Computed values

* Ba8IrO2 (space group C2/m): r2SCAN+rVV10 energy above hull 54 meV/atom, cohesive energy 3.90 eV/atom, states at Fermi level 0.51 per eV per atom, unenhanced Sommerfeld coefficient 13.2 mJ/(mol K²), density 4.14 g/cm³, formation energy with spin-orbit coupling -1.065 eV/atom
* Hf2RhCu (space group P4/mmm): r²SCAN energy above hull 67 meV/atom, cohesive energy 6.01 eV/atom, states at Fermi level 0.98 per eV per atom, unenhanced Sommerfeld coefficient 9.24 mJ/(mol K²), density 12.81 g/cm³, formation energy with spin-orbit coupling -0.500 eV/atom
* Ba2PdAg3 (space group Fmmm): r²SCAN energy above hull 24 meV/atom, cohesive energy 3.15 eV/atom, states at Fermi level 0.38 per eV per atom, unenhanced Sommerfeld coefficient 5.40 mJ/(mol K²), density 6.79 g/cm³
* ZrTa2Al (space group P4mm): r²SCAN energy above hull 104 meV/atom, cohesive energy 6.48 eV/atom, states at Fermi level 0.70 per eV per atom, unenhanced Sommerfeld coefficient 6.64 mJ/(mol K²), density 10.68 g/cm³, formation energy with spin-orbit coupling -0.183 eV/atom
* Ca2BiSb2 (space group P4/mbm): r2SCAN+rVV10 energy above hull 82 meV/atom, cohesive energy 3.30 eV/atom, states at Fermi level 0.53 per eV per atom, unenhanced Sommerfeld coefficient 6.25 mJ/(mol K²), density 5.87 g/cm³, formation energy with spin-orbit coupling -0.782 eV/atom
* inverse Heusler Fe2MnGa: r²SCAN energy above hull 31 meV/atom, cohesive energy 3.96 eV/atom, states at Fermi level 0.37 per eV per atom, unenhanced Sommerfeld coefficient 3.48 mJ/(mol K²), density 7.82 g/cm³
* AmI3 (space group R-3): r2SCAN+rVV10 energy above hull 25 meV/atom, cohesive energy 3.08 eV/atom, states at Fermi level 0.61 per eV per atom, unenhanced Sommerfeld coefficient 5.76 mJ/(mol K²), density 5.91 g/cm³, formation energy with spin-orbit coupling -1.343 eV/atom [experimental value: density = 6.35 g/cm³ (BiI3 type)]
* CaYRh2Ga (space group Imm2): r²SCAN energy above hull 16 meV/atom, cohesive energy 4.78 eV/atom, states at Fermi level 0.48 per eV per atom, unenhanced Sommerfeld coefficient 5.65 mJ/(mol K²), density 6.69 g/cm³
* TiMoRe (space group Cmcm): r²SCAN energy above hull 0.0 meV/atom, cohesive energy 6.32 eV/atom, states at Fermi level 0.42 per eV per atom, unenhanced Sommerfeld coefficient 3.00 mJ/(mol K²), density 11.97 g/cm³, formation energy with spin-orbit coupling -0.351 eV/atom
* Sc6Ge2As3Te (space group C2/m): r²SCAN energy above hull 78 meV/atom, cohesive energy 4.84 eV/atom, states at Fermi level 0.29 per eV per atom, unenhanced Sommerfeld coefficient 8.3 mJ/(mol K²), density 4.94 g/cm³, formation energy with spin-orbit coupling -1.273 eV/atom
* Hf2GaN (space group P63/mmc): r²SCAN energy above hull 46 meV/atom, cohesive energy 6.30 eV/atom, states at Fermi level 0.29 per eV per atom, unenhanced Sommerfeld coefficient 2.72 mJ/(mol K²), density 11.9 g/cm³, formation energy with spin-orbit coupling -1.216 eV/atom
* Mn2Co3IrAl2 (space group P-4m2): r²SCAN energy above hull 37 meV/atom, cohesive energy 4.83 eV/atom, states at Fermi level 0.40 per eV per atom, unenhanced Sommerfeld coefficient 7.60 mJ/(mol K²), density 9.20 g/cm³, formation energy with spin-orbit coupling -0.464 eV/atom
* Ba12Pd5Au (space group C2/m): r2SCAN+rVV10 energy above hull 5 meV/atom, cohesive energy 3.36 eV/atom, states at Fermi level 0.58 per eV per atom, unenhanced Sommerfeld coefficient 24.8 mJ/(mol K²), density 4.81 g/cm³, formation energy with spin-orbit coupling -0.426 eV/atom
* Ca2Ni (space group Cmcm): r²SCAN energy above hull 39 meV/atom, cohesive energy 2.99 eV/atom, states at Fermi level 0.60 per eV per atom, unenhanced Sommerfeld coefficient 4.23 mJ/(mol K²), density 2.71 g/cm³
* SrLa2Ni (space group R3m): r²SCAN energy above hull 72 meV/atom, cohesive energy 3.66 eV/atom, states at Fermi level 0.96 per eV per atom, unenhanced Sommerfeld coefficient 9.08 mJ/(mol K²), density 4.64 g/cm³
* La5In3Br (space group P63/mcm): r²SCAN energy above hull 0.0 meV/atom, cohesive energy 3.97 eV/atom, states at Fermi level 0.74 per eV per atom, unenhanced Sommerfeld coefficient 15.75 mJ/(mol K²), density 6.38 g/cm³
* In5Ga2Sn4 (space group C2/m): r²SCAN energy above hull 94 meV/atom, cohesive energy 2.70 eV/atom, states at Fermi level 0.42 per eV per atom, unenhanced Sommerfeld coefficient 10.9 mJ/(mol K²), density 6.97 g/cm³, formation energy with spin-orbit coupling 0.096 eV/atom
* Ba4RhSe (space group C2/m): r2SCAN+rVV10 energy above hull 81 meV/atom, cohesive energy 3.75 eV/atom, states at Fermi level 0.56 per eV per atom, unenhanced Sommerfeld coefficient 7.86 mJ/(mol K²), density 4.42 g/cm³
* Ni3AuSb8 (space group R-3): r²SCAN energy above hull 19 meV/atom, cohesive energy 3.29 eV/atom, states at Fermi level 0.32 per eV per atom, unenhanced Sommerfeld coefficient 9.1 mJ/(mol K²), density 8.62 g/cm³, formation energy with spin-orbit coupling -0.143 eV/atom
* HfZn2Sn (space group P4/mmm): r²SCAN energy above hull 13 meV/atom, cohesive energy 3.36 eV/atom, states at Fermi level 0.30 per eV per atom, unenhanced Sommerfeld coefficient 2.88 mJ/(mol K²), density 9.99 g/cm³, formation energy with spin-orbit coupling -0.222 eV/atom
* AuTiS2 (space group R-3m): r²SCAN energy above hull 61 meV/atom, cohesive energy 4.57 eV/atom, states at Fermi level 0.40 per eV per atom, unenhanced Sommerfeld coefficient 3.80 mJ/(mol K²), density 6.80 g/cm³, formation energy with spin-orbit coupling -1.052 eV/atom
* MoO2 (space group Pnma): r2SCAN+U energy above hull 83 meV/atom, states at Fermi level 0.06 per eV per atom, unenhanced Sommerfeld coefficient 0.45 mJ/(mol K²), density 5.95 g/cm³ [experimental value: MoO2 (P21/c): density = 6.4 g/cm³ (283 K)]
* LuNiC2 (space group Amm2): r²SCAN energy above hull 0.0 meV/atom, cohesive energy 6.47 eV/atom, states at Fermi level 0.22 per eV per atom, unenhanced Sommerfeld coefficient 2.12 mJ/(mol K²), density 9.37 g/cm³
* Hf4BN3 (space group Pm-3m): r²SCAN energy above hull 0.0 meV/atom, cohesive energy 7.42 eV/atom, states at Fermi level 0.26 per eV per atom, unenhanced Sommerfeld coefficient 4.80 mJ/(mol K²), density 13.15 g/cm³, formation energy with spin-orbit coupling -1.662 eV/atom